{"formula": "GaAlPSb", "sg": "Pmm2", "case": "ε_biax = +2% in the (010) plane", "xc": "PET-MAD-S 1.6 (machine-learned potential)", "orientation-averaged phonon thermal conductivity at 300 K [W/m-K]": 23.81, "direction-averaged lattice contribution to the thermal conductivity at 300 K with every element isotopically pure [W/m-K]": 24.40}
{"formula": "InAl₂P₃", "sg": "P3m1", "case": "pressure: 2 GPa", "xc": "PET-OMAD-S (machine-learned potential)", "orientation-averaged phonon thermal conductivity at 300 K [W/m-K]": 28.65, "κ_lat ⊥ c at 300 K [W/m-K]": 34.18, "lattice thermal conductivity in the c direction at 300 K [W/m-K]": 17.59, "direction-averaged lattice contribution to the thermal conductivity at 300 K with every element isotopically pure [W/m-K]": 28.70}
{"formula": "Al₂NP", "sg": "Pmn2₁", "case": "ε_biax = -2% in the (001) plane", "xc": "PET-MAD-S 1.6 (machine-learned potential)", "orientation-averaged phonon thermal conductivity at 300 K [W/m-K]": 41.56, "direction-averaged lattice contribution to the thermal conductivity at 300 K with every element isotopically pure [W/m-K]": 41.56}
{"formula": "zinc-blende ZnS", "sg": "F-43m", "case": "+3% shear strain between [110] and [001]", "xc": "PET-OMAD-S (machine-learned potential)", "orientation-averaged phonon thermal conductivity at 300 K [W/m-K]": 39.74, "direction-averaged lattice contribution to the thermal conductivity at 300 K with every element isotopically pure [W/m-K]": 45.73, "expt.": "ZnS (cubic, F-43m): thermal conductivity = 27 W/(m K) (single crystal, undoped)"}